DFT results

Compound	Space group	Method	Result
rhombohedral La2MgNi16	R3m	r2SCAN+SOC	magnetocrystalline anisotropy energy per unit volume 0.68 MJ/m³; magneto-crystalline anisotropy energy E_MCA 0.066 meV per magnetic atom; anisotropy field Ba 5.4 T; dimensionless magnetic hardness (κ) 2.89; theoretical (BH)_max 20 kJ/m³; spin-only saturation magnetization μ₀M_s 0.32 T
tetragonal Mo2Co	I4/mcm	r2SCAN+SOC	magnetocrystalline anisotropy energy per unit volume 0.97 MJ/m³; magneto-crystalline anisotropy energy E_MCA 0.25 meV per magnetic atom
rhombohedral AgNiSe2	R-3m	r2SCAN+SOC	magnetocrystalline anisotropy energy per unit volume 0.31 MJ/m³
Cr3PdB3	Cmcm	r2SCAN+SOC	magnetocrystalline anisotropy energy per unit volume 1.05 MJ/m³; magneto-crystalline anisotropy energy E_MCA 0.15 meV per magnetic atom
ScMnPd2	P4/mmm	r2SCAN+SOC	magnetocrystalline anisotropy energy per unit volume 0.89 MJ/m³; magneto-crystalline anisotropy energy E_MCA 0.36 meV per magnetic atom
tetragonal Co3Ir	I4/mmm	r2SCAN+SOC	magnetocrystalline anisotropy energy per unit volume 10.9 MJ/m³; magneto-crystalline anisotropy energy E_MCA 1.1 meV per magnetic atom; anisotropy field Ba 17 T; dimensionless magnetic hardness (κ) 2.23; theoretical (BH)_max 547 kJ/m³; spin-only saturation magnetization μ₀M_s 1.66 T
tetragonal MnIr3	I4/mmm	r2SCAN+SOC	magnetocrystalline anisotropy energy per unit volume -5.23 MJ/m³; magneto-crystalline anisotropy energy E_MCA -1.8 meV per magnetic atom
orthorhombic HfCo5B2	Immm	r2SCAN+SOC	magnetocrystalline anisotropy energy per unit volume 0.48 MJ/m³; magneto-crystalline anisotropy energy E_MCA 0.050 meV per magnetic atom; dimensionless magnetic hardness (κ) 0.93; theoretical (BH)_max 139 kJ/m³; spin-only saturation magnetization μ₀M_s 0.84 T
tetragonal Fe2Ni9Rh	P4/mmm	r2SCAN+SOC	magnetocrystalline anisotropy energy per unit volume -1.34 MJ/m³; magneto-crystalline anisotropy energy E_MCA -0.10 meV per magnetic atom; spin-only saturation magnetization μ₀M_s 1.22 T
rhombohedral V3WTe7Se	R3m	r2SCAN+SOC	magnetocrystalline anisotropy energy per unit volume -1.70 MJ/m³; magneto-crystalline anisotropy energy E_MCA -1.1 meV per magnetic atom
trigonal Ba3Fe2InO8	P-3m1	r2SCAN+SOC	magnetocrystalline anisotropy energy per unit volume 0.23 MJ/m³; magneto-crystalline anisotropy energy E_MCA 0.16 meV per magnetic atom
TiFePtZn	F-43m	r2SCAN+SOC	magnetocrystalline anisotropy energy per unit volume -4.46 MJ/m³; magneto-crystalline anisotropy energy E_MCA -1.6 meV per magnetic atom
tetragonal CoNiIr2	I-4m2	r2SCAN+SOC	magnetocrystalline anisotropy energy per unit volume 2.46 MJ/m³; magneto-crystalline anisotropy energy E_MCA 0.77 meV per magnetic atom
LiMn(HPO4)2	P21212	r2SCAN+SOC	magnetocrystalline anisotropy energy per unit volume 0.64 MJ/m³; magneto-crystalline anisotropy energy E_MCA 0.57 meV per magnetic atom; anisotropy field Ba 4.9 T; dimensionless magnetic hardness (κ) 2.72; theoretical (BH)_max 22 kJ/m³; spin-only saturation magnetization μ₀M_s 0.33 T
Hf2FeCoRh2Al2	P-4m2	r2SCAN+SOC	magnetocrystalline anisotropy energy per unit volume 0.54 MJ/m³; magneto-crystalline anisotropy energy E_MCA 0.39 meV per magnetic atom
trigonal MnS2O6F2	P-3	r2SCAN+SOC	magnetocrystalline anisotropy energy per unit volume 0.028 MJ/m³; magneto-crystalline anisotropy energy E_MCA 0.026 meV per magnetic atom